When LaYSbTe (R3m) is calculated with rev-vdW-DF2, the unit-cell volume (hexagonal axes, Z = 3) is 384.2 Å³ and the volume per atom is 32.02 Å³. We ran MEAM (force field) on B11 ZrAg and found that its unit cell volume is 79.85 Å³ and its number of formula units Z is 2. When the Mn-Pd-Zn compound MnPd4Zn5 (P4/mmm) is calculated with r2SCAN, the conventional cell volume is 140.2 Å³, the number of formula units Z is 1 and the volume per atom is 14.02 Å³. We ran LDA on the zirconium vanadium silicide ZrVSi (P4/nmm) and found that its unit-cell volume is 93.79 Å³ and its number of atoms in the cell is 6. When the barium chromium sulfide Ba2CrS4 (Pnma) is calculated with HSE06, the unit cell volume is 750.1 Å³ and the number of atoms in the cell is 28. When the magnesium tungsten phosphide Mg3WP4 (P-1) is calculated with r²SCAN+rVV10, the volume of the conventional unit cell is 1185 Å³, the number of atoms in the cell is 64 and the volume per atom is 18.52 Å³. We ran r2SCAN on the gallium molybdenum oxide Ga2MoO6 (P4_2/mnm) and found that its volume of the unit cell (Z = 2) is 185.8 Å³. We ran PBE+rVV10L on ordered NbSe0.5Te1.5 (P3m1) and found that its unit cell volume is 154.7 Å³ and its number of atoms in the cell is 6. When AlBCS (P3m1) is calculated with rev-vdW-DF2, the cell volume V (4 atoms) is 48.25 Å³. When InGaAlAs3 (P3m1) is calculated with PBEsol, the unit-cell volume is 147.1 Å³ and the number of formula units Z is 1. When tetragonal CsO2 is calculated with r²SCAN+SOC, the volume of the unit cell (Z = 2) is 137.9 Å³. We ran MEAM (force field) on the Pd-Ni compound PdNi5 (P2/m) and found that its unit-cell volume is 70.35 Å³ and its number of atoms in the cell is 6. When HgSiSF6 (P-1) is calculated with r2SCAN, the unit cell volume (Z = 2) is 246.8 Å³. We ran HSE06 on ordered ZnSnAs0.5P1.5 (C2) and found that its conventional cell volume (16 atoms) is 374.7 Å³. We ran r²SCAN+D3(BJ) on C3H5Cl5NNb (Pna21) and found that its cell volume V (60 atoms) is 1029 Å³. When NaBa2IO6 (Fm-3m) is calculated with r2SCAN, the unit-cell volume is 578.8 Å³ and the number of formula units Z is 4.